DFT results

formula	symmetry	system	theory	remark	result
monoclinic CuF2·2H2O	C2/m, #12	-	r2SCAN+rVV10	-	volume 8.1 Å³/atom
CaBiFeTiO6	R3	-	r2SCAN+U	-	magnetic moment 0.00 μB/atom
SrZn2As2	P-3m1	electrons	r2SCAN + SOC	The undoped crystal's own electrons and holes change the coefficient by 10 μV/K or more up to 10¹⁸ per cm³ at 900 K, and the second set's often at heavier doping and lower temperature too. Those values hang on the gap, and on giving electrons and holes the same relaxation time. r2SCAN usually makes a gap too narrow. HSE06 gives these bands a gap of 1.05 eV	Seebeck coefficient at 300 K (doping 1e+18 per cm³) -400 μV/K; Seebeck coefficient at 300 K (doping 1e+19 per cm³) -204 μV/K; Seebeck coefficient at 300 K (doping 1e+20 per cm³) -45 μV/K; Seebeck coefficient at 300 K (doping 1e+21 per cm³) -31 μV/K
LiCuPtO4	Imma	-	r2SCAN+U	-	formation energy -1.06 eV/atom
orthorhombic Sr2Ag3Al5	Ibam, #72	-	r²SCAN	-	interband ε2 (3 eV) 11; interband ε2 (5 eV) 3.9
monoclinic Sr2CrO5	C2/m, #12	-	r2SCAN + SOC	The undoped crystal's own electrons and holes change the coefficient by 10 μV/K or more up to 10¹⁹ per cm³ at 900 K, and the second set's often at heavier doping and lower temperature too. Those values hang on the gap, and on giving electrons and holes the same relaxation time. r2SCAN usually makes a gap too narrow. HSE06 gives these bands a gap of 2.13 eV	undoped Seebeck coefficient with scattering by density of states (600 K) 978 μV/K; undoped Seebeck coefficient with scattering by density of states (900 K) 693 μV/K
cubic ZnRh2Se4	Fd-3m, #227	-	r²SCAN	-	shear modulus 39.3 GPa; Young's modulus 104 GPa; Poisson ratio 0.32; density 6.83 g/cm³; hydrostatic bulk modulus 95.1 GPa; universal anisotropy index 0.10
orthorhombic SrMgSnSe4	Fdd2, #43	-	r2SCAN + SOC	-	valence spin splitting 0.00 meV; valence spin splitting coefficient α 0.07 eV Å; conduction spin splitting 0.00 meV
CaV2O4	C2221	-	r2SCAN+U	-	elastic constant (C44) 110 GPa; elastic constant (C55) 91.2 GPa; elastic constant (C66) 139 GPa
monoclinic Cu2ZrTeSeS	C2/m, #12	-	r²SCAN	-	volume 22.9 Å³/atom
monoclinic BaMg2Si2O7	C2/c, #15	ε_[100] = -1%, uniaxial	DD-r2SCANH	-	calculated smallest direct gap 8.737 eV
hexagonal NaLa2(CO3)3F	P-6m2, #187	-	r²SCAN	-	static dielectric constant 9.9
trigonal CdAs2O6(10-10) on cubic PbPo(100)	-	-	r2SCAN+rVV10	-	work of separation 0.37 J/m²; shortest distance across 3.13 Å
hexagonal MnSi2	P6222, #180	-	HSE	-	density of states within about 0.2 eV of the Fermi level 0.127 states/eV per atom; spin polarisation near the Fermi level 97.69 %; largest spin moment on one atom 1.375 μB
triclinic Rb2IF5	P-1, #2	-	r²SCAN	-	nearest neighbours (I–F) 2.03 Å; nearest neighbours (Rb–F) 2.68 Å
rhombohedral ZnInPS	R3m, #160	hole carriers	HSE06 + SOC	-	highest power factor over relaxation time (300 K) 9.1 ×10¹⁰ W/(m K² s); highest power factor over relaxation time (600 K) 26 ×10¹⁰ W/(m K² s); highest power factor over relaxation time (900 K) 43 ×10¹⁰ W/(m K² s)